Q: What does r2SCAN give for AgGa2Al5 in No. 139?
A: The density of states at the Fermi energy is 0.30 per eV per atom.

Task: estimate the r2SCAN result for Ta3MoS6 in No. 182.
Answer: density of states at the Fermi energy 0.099 per eV per atom

Q: What does r2SCAN give for CmIn in P4/mmm?
A: The density of states at the Fermi energy is 0.66 per eV per atom.

Q: What does r2SCAN give for HfOsAs in No. 189?
A: The density of states at the Fermi energy is 0.62 per eV per atom.

Task: estimate the r2SCAN result for Ca4Rh in No. 221.
Answer: density of states at the Fermi energy 0.74 per eV per atom

Task: estimate the r2SCAN result for Ti2NbZn3 in No. 123.
Answer: density of states at the Fermi energy 0.48 per eV per atom

Q: What does r2SCAN give for Nb7O13 in No. 2?
A: The density of states at the Fermi energy is 0.13 per eV per atom.

Q: What does r2SCAN give for BaFeAgP in No. 129?
A: The density of states at the Fermi energy is 0.36 per eV per atom.

Task: estimate the r2SCAN result for Ni7GeSi2 in I4/mmm.
Answer: density of states at the Fermi energy 0.42 per eV per atom

Q: What does r2SCAN give for Y2Ir3Sn5 in No. 36?
A: The density of states at the Fermi energy is 0.40 per eV per atom.

Q: What does r²SCAN+rVV10 give for Y3SiTe2 in Immm?
A: The density of states at the Fermi energy is 0.33 per eV per atom.

Q: What does r2SCAN give for YMn2BC in No. 8?
A: The density of states at the Fermi energy is 0.28 per eV per atom.

Q: What does r2SCAN give for BaMg9Al2 in I41/amd?
A: The density of states at the Fermi energy is 0.46 per eV per atom.

Task: estimate the r2SCAN result for La2Ni4Ge3Si in No. 115.
Answer: density of states at the Fermi energy 0.63 per eV per atom

Q: What does r2SCAN give for Hf4NSe5 in No. 12?
A: The density of states at the Fermi energy is 0.27 per eV per atom.

Q: What does r2SCAN give for Y2HfZrP4 in P2/m?
A: The density of states at the Fermi energy is 0.38 per eV per atom.

Task: estimate the r2SCAN result for Y4ZnInAl2 in R-3m.
Answer: density of states at the Fermi energy 0.40 per eV per atom

Task: estimate the r2SCAN result for PtSc6Se5 in No. 12.
Answer: density of states at the Fermi energy 0.25 per eV per atom

Task: estimate the r2SCAN result for CeTcMnSi2 in No. 119.
Answer: density of states at the Fermi energy 0.59 per eV per atom

Q: What does r2SCAN give for CoZnSn in No. 11?
A: The density of states at the Fermi energy is 0.39 per eV per atom.

Task: estimate the r2SCAN result for NbRhPd2 in No. 123.
Answer: density of states at the Fermi energy 0.28 per eV per atom

Q: What does r2SCAN give for Y2Ga3Al2 in No. 63?
A: The density of states at the Fermi energy is 0.54 per eV per atom.

Task: estimate the r²SCAN+rVV10 result for Y2ZnBi4 in No. 115.
Answer: density of states at the Fermi energy 0.26 per eV per atom

Q: What does r²SCAN+rVV10 give for Sr6Sn2NS in Fm-3m?
A: The density of states at the Fermi energy is 0.60 per eV per atom.

Task: estimate the r2SCAN result for dinickel phosphide (Ni2P) in No. 62.
Answer: density of states at the Fermi energy 0.66 per eV per atom

Task: estimate the r2SCAN result for ScHf2Zn3 in No. 123.
Answer: density of states at the Fermi energy 0.64 per eV per atom

Task: estimate the r2SCAN result for La4Pd7Au in No. 2.
Answer: density of states at the Fermi energy 0.44 per eV per atom

Task: estimate the r²SCAN+rVV10 result for Ga4Bi3As in No. 160.
Answer: density of states at the Fermi energy 0.069 per eV per atom

Task: estimate the r2SCAN result for A15 Ta3Ge.
Answer: density of states at the Fermi energy 1.21 per eV per atom

Task: estimate the r2SCAN result for ScPd4Ga2Al in No. 166.
Answer: density of states at the Fermi energy 0.40 per eV per atom

Q: What does r2SCAN give for Sc2MgAg in No. 123?
A: The density of states at the Fermi energy is 0.42 per eV per atom.

Q: What does r2SCAN give for CaPdAl3 in No. 62?
A: The density of states at the Fermi energy is 0.29 per eV per atom.